Calculated properties

ordered CdTe0.25Se0.75 [Pmm2, orthorhombic], mobile electrons by r2SCAN + spin-orbit coupling → highest power factor normalised by the relaxation time at 300 K 1.2 ×10¹⁰ W/(m K² s), highest power factor normalised by the relaxation time at 600 K 3.2 ×10¹⁰ W/(m K² s), highest power factor normalised by the relaxation time at 900 K 5.9 ×10¹⁰ W/(m K² s)
KZn(BH4)Cl2 [P21/m, monoclinic], mobile electrons by HSE06 + spin-orbit coupling → highest power factor normalised by the relaxation time at 300 K 3.1 ×10¹⁰ W/(m K² s)
GaAl2Sb3 [Cc, monoclinic], hole carriers by r2SCAN + spin-orbit coupling (remark: The undoped crystal's own electrons and holes change the coefficient by 10 μV/K or more up to 10¹⁸ per cm³ at 900 K, and the second set's often at heavier doping and lower temperature too. Those values hang on the gap, and on giving electrons and holes the same relaxation time. r2SCAN usually makes a gap too narrow. HSE06 gives these bands a gap of 1.35 eV) → highest power factor normalised by the relaxation time at 300 K 5.0 ×10¹⁰ W/(m K² s), highest power factor normalised by the relaxation time at 600 K 16 ×10¹⁰ W/(m K² s), highest power factor normalised by the relaxation time at 900 K 33 ×10¹⁰ W/(m K² s)
AgCu2PSe4 [I-42m, tetragonal], hole carriers by HSE06 + spin-orbit coupling → highest power factor normalised by the relaxation time at 300 K 21 ×10¹⁰ W/(m K² s), highest power factor normalised by the relaxation time at 600 K 54 ×10¹⁰ W/(m K² s), highest power factor normalised by the relaxation time at 900 K 75 ×10¹⁰ W/(m K² s)
CuPtGaO4 [Imma, orthorhombic], mobile electrons by r2SCAN + spin-orbit coupling (remark: The undoped crystal's own electrons and holes change the coefficient by 10 μV/K or more up to 10¹⁹ per cm³ at 600 K and up to 10²⁰ at 900 K, and the second set's often at heavier doping and lower temperature too. Those values hang on the gap, and on giving electrons and holes the same relaxation time. r2SCAN usually makes a gap too narrow. HSE06 gives these bands a gap of 1.43 eV) → highest power factor normalised by the relaxation time at 300 K 13 ×10¹⁰ W/(m K² s), highest power factor normalised by the relaxation time at 600 K 34 ×10¹⁰ W/(m K² s), highest power factor normalised by the relaxation time at 900 K 51 ×10¹⁰ W/(m K² s)
K2NaInAs2 [Ibam, orthorhombic], mobile electrons by HSE06 + spin-orbit coupling → highest power factor normalised by the relaxation time at 300 K 1.5 ×10¹⁰ W/(m K² s), highest power factor normalised by the relaxation time at 600 K 8.7 ×10¹⁰ W/(m K² s), highest power factor normalised by the relaxation time at 900 K 25 ×10¹⁰ W/(m K² s)
MgSn(SO4)2 [C2/m, monoclinic], hole carriers by r2SCAN + spin-orbit coupling → highest power factor normalised by the relaxation time at 300 K 12 ×10¹⁰ W/(m K² s), highest power factor normalised by the relaxation time at 600 K 22 ×10¹⁰ W/(m K² s), highest power factor normalised by the relaxation time at 900 K 26 ×10¹⁰ W/(m K² s)
Ag5PS4Cl2 [Amm2], electrons by r2SCAN + spin-orbit coupling → highest power factor normalised by the relaxation time at 300 K 2.1 ×10¹⁰ W/(m K² s), highest power factor normalised by the relaxation time at 600 K 5.7 ×10¹⁰ W/(m K² s), highest power factor normalised by the relaxation time at 900 K 9.9 ×10¹⁰ W/(m K² s)
YbMg2Sb2 [P-3m1], holes by HSE06 + spin-orbit coupling → highest power factor normalised by the relaxation time at 300 K 2.3 ×10¹⁰ W/(m K² s), highest power factor normalised by the relaxation time at 600 K 6.7 ×10¹⁰ W/(m K² s), highest power factor normalised by the relaxation time at 900 K 10 ×10¹⁰ W/(m K² s)
BaLa2O4 [Fd-3m, cubic], mobile electrons by HSE06 + spin-orbit coupling → maximum S²σ/τ at 300 K for abs(S) ≥ 100 μV/K 2.8 ×10¹⁰ W/(m K² s), maximum S²σ/τ at 600 K for abs(S) ≥ 100 μV/K 12 ×10¹⁰ W/(m K² s)
IrBr3 (iridium tribromide) [C2/m, monoclinic], hole carriers by r2SCAN + spin-orbit coupling → highest power factor normalised by the relaxation time at 300 K 19 ×10¹⁰ W/(m K² s), highest power factor normalised by the relaxation time at 600 K 21 ×10¹⁰ W/(m K² s), highest power factor normalised by the relaxation time at 900 K 20 ×10¹⁰ W/(m K² s)
Sr4LaO(BO3)3 [Cm, monoclinic], mobile electrons by HSE06 + spin-orbit coupling → highest power factor normalised by the relaxation time at 300 K 3.1 ×10¹⁰ W/(m K² s), highest power factor normalised by the relaxation time at 600 K 8.0 ×10¹⁰ W/(m K² s), highest power factor normalised by the relaxation time at 900 K 13 ×10¹⁰ W/(m K² s)
Sr5SnSe6 [C2/m, monoclinic], hole carriers by HSE06 + spin-orbit coupling → highest power factor normalised by the relaxation time at 300 K 13 ×10¹⁰ W/(m K² s), highest power factor normalised by the relaxation time at 600 K 16 ×10¹⁰ W/(m K² s), highest power factor normalised by the relaxation time at 900 K 15 ×10¹⁰ W/(m K² s)
Sn2S3 (ditin trisulfide) [P21/m, monoclinic], mobile electrons by HSE06 + spin-orbit coupling → highest power factor normalised by the relaxation time at 300 K 12 ×10¹⁰ W/(m K² s), highest power factor normalised by the relaxation time at 600 K 39 ×10¹⁰ W/(m K² s), highest power factor normalised by the relaxation time at 900 K 65 ×10¹⁰ W/(m K² s)
CdBr2 [P63mc], electrons by r2SCAN + spin-orbit coupling → highest power factor normalised by the relaxation time at 300 K 2.2 ×10¹⁰ W/(m K² s), highest power factor normalised by the relaxation time at 600 K 6.1 ×10¹⁰ W/(m K² s)
ZnHfF6 [Fm-3m, cubic], hole carriers by r2SCAN + spin-orbit coupling → highest power factor normalised by the relaxation time at 300 K 47 ×10¹⁰ W/(m K² s), highest power factor normalised by the relaxation time at 600 K 77 ×10¹⁰ W/(m K² s), highest power factor normalised by the relaxation time at 900 K 89 ×10¹⁰ W/(m K² s)
ordered Hg0.5Zn0.5Te [P-4m2, tetragonal], mobile electrons by HSE06 + spin-orbit coupling → maximum S²σ/τ at 600 K for abs(S) ≥ 100 μV/K 2.6 ×10¹⁰ W/(m K² s), maximum S²σ/τ at 900 K for abs(S) ≥ 100 μV/K 5.4 ×10¹⁰ W/(m K² s)
Ca3BiP [Pnma, orthorhombic], mobile electrons by r2SCAN + spin-orbit coupling → highest power factor normalised by the relaxation time at 300 K 5.8 ×10¹⁰ W/(m K² s), highest power factor normalised by the relaxation time at 600 K 15 ×10¹⁰ W/(m K² s), highest power factor normalised by the relaxation time at 900 K 26 ×10¹⁰ W/(m K² s)
PdSeO4 (palladium(II) selenate) [C2/c, monoclinic], hole carriers by HSE06 + spin-orbit coupling → highest power factor normalised by the relaxation time at 300 K 12 ×10¹⁰ W/(m K² s), highest power factor normalised by the relaxation time at 600 K 16 ×10¹⁰ W/(m K² s), highest power factor normalised by the relaxation time at 900 K 16 ×10¹⁰ W/(m K² s)
Ba2OBr2 [Ibam, orthorhombic], mobile electrons by r2SCAN + spin-orbit coupling → highest power factor normalised by the relaxation time at 300 K 3.3 ×10¹⁰ W/(m K² s), highest power factor normalised by the relaxation time at 600 K 9.4 ×10¹⁰ W/(m K² s), highest power factor normalised by the relaxation time at 900 K 18 ×10¹⁰ W/(m K² s)
ordered In0.875Al0.125P [F-43m, cubic], hole carriers by HSE06 + spin-orbit coupling → highest power factor normalised by the relaxation time at 300 K 14 ×10¹⁰ W/(m K² s), highest power factor normalised by the relaxation time at 600 K 42 ×10¹⁰ W/(m K² s), highest power factor normalised by the relaxation time at 900 K 69 ×10¹⁰ W/(m K² s)
Cs3HSe2O8 phase III, mobile electrons by r2SCAN + spin-orbit coupling → highest power factor normalised by the relaxation time at 300 K 3.0 ×10¹⁰ W/(m K² s), highest power factor normalised by the relaxation time at 600 K 8.2 ×10¹⁰ W/(m K² s), highest power factor normalised by the relaxation time at 900 K 14 ×10¹⁰ W/(m K² s)
tilasite (CaMg(AsO4)F), mobile electrons by r2SCAN + spin-orbit coupling → highest power factor normalised by the relaxation time at 300 K 2.9 ×10¹⁰ W/(m K² s), highest power factor normalised by the relaxation time at 600 K 7.9 ×10¹⁰ W/(m K² s), highest power factor normalised by the relaxation time at 900 K 14 ×10¹⁰ W/(m K² s)
K2CuVS4 [Fddd, orthorhombic], hole carriers by r2SCAN + spin-orbit coupling (remark: The undoped crystal's own electrons and holes change the coefficient by 10 μV/K or more up to 10¹⁸ per cm³ at 900 K, and the second set's often at heavier doping and lower temperature too. Those values hang on the gap, and on giving electrons and holes the same relaxation time. r2SCAN usually makes a gap too narrow. HSE06 gives these bands a gap of 2.29 eV) → highest power factor normalised by the relaxation time at 300 K 15 ×10¹⁰ W/(m K² s), highest power factor normalised by the relaxation time at 600 K 30 ×10¹⁰ W/(m K² s), highest power factor normalised by the relaxation time at 900 K 40 ×10¹⁰ W/(m K² s)
Sr2AgBi [Fm-3m, cubic], mobile electrons by r2SCAN + spin-orbit coupling (remark: The undoped crystal's own electrons and holes change the coefficient by 10 μV/K or more up to 10¹⁹ per cm³ at 300 K, up to 10²⁰ at 600 K and up to 10²⁰ at 900 K, and the second set's often at heavier doping and lower temperature too. Those values hang on the gap, and on giving electrons and holes the same relaxation time. r2SCAN usually makes a gap too narrow. HSE06 gives these bands a gap of 0.04 eV) → highest power factor normalised by the relaxation time at 300 K 36 ×10¹⁰ W/(m K² s), highest power factor normalised by the relaxation time at 600 K 110 ×10¹⁰ W/(m K² s), highest power factor normalised by the relaxation time at 900 K 170 ×10¹⁰ W/(m K² s)
Tl3VS4 (thallium vanadium sulfide) [I-43m, cubic], hole carriers by r2SCAN + spin-orbit coupling → highest power factor normalised by the relaxation time at 300 K 30 ×10¹⁰ W/(m K² s), highest power factor normalised by the relaxation time at 600 K 50 ×10¹⁰ W/(m K² s), highest power factor normalised by the relaxation time at 900 K 58 ×10¹⁰ W/(m K² s)
tetragonal yttrium digermanate, hole carriers by HSE06 + spin-orbit coupling (remark: The holes are so heavy that they may hop rather than move in bands, which the calculation assumes) → highest power factor normalised by the relaxation time at 300 K 7.1 ×10¹⁰ W/(m K² s), highest power factor normalised by the relaxation time at 600 K 7.9 ×10¹⁰ W/(m K² s)
NaCaSiO3(OH) [P21], electrons by HSE06 + spin-orbit coupling → highest power factor normalised by the relaxation time at 300 K 2.8 ×10¹⁰ W/(m K² s), highest power factor normalised by the relaxation time at 600 K 8.0 ×10¹⁰ W/(m K² s), highest power factor normalised by the relaxation time at 900 K 14 ×10¹⁰ W/(m K² s)
Y6UO12 [R-3, rhombohedral], hole carriers by HSE06 + spin-orbit coupling (remark: The holes are so heavy that they may hop rather than move in bands, which the calculation assumes) → highest power factor normalised by the relaxation time at 300 K 18 ×10¹⁰ W/(m K² s), highest power factor normalised by the relaxation time at 600 K 19 ×10¹⁰ W/(m K² s), highest power factor normalised by the relaxation time at 900 K 19 ×10¹⁰ W/(m K² s)
MoCoB [Pnma, orthorhombic], mobile electrons by HSE06 + spin-orbit coupling → highest power factor normalised by the relaxation time at 300 K 0.80 ×10¹⁰ W/(m K² s), highest power factor normalised by the relaxation time at 600 K 0.63 ×10¹⁰ W/(m K² s), highest power factor normalised by the relaxation time at 900 K 0.19 ×10¹⁰ W/(m K² s)
LaGeS3 [P21/c], holes by HSE06 + spin-orbit coupling → highest power factor normalised by the relaxation time at 300 K 4.2 ×10¹⁰ W/(m K² s), highest power factor normalised by the relaxation time at 600 K 9.3 ×10¹⁰ W/(m K² s), highest power factor normalised by the relaxation time at 900 K 12 ×10¹⁰ W/(m K² s)
Cs2KBiF6 [Fm-3m], electrons by r2SCAN + spin-orbit coupling (remark: The electrons are so heavy that they may hop rather than move in bands, which the calculation assumes) → highest power factor normalised by the relaxation time at 300 K 11 ×10¹⁰ W/(m K² s), highest power factor normalised by the relaxation time at 600 K 14 ×10¹⁰ W/(m K² s), highest power factor normalised by the relaxation time at 900 K 12 ×10¹⁰ W/(m K² s)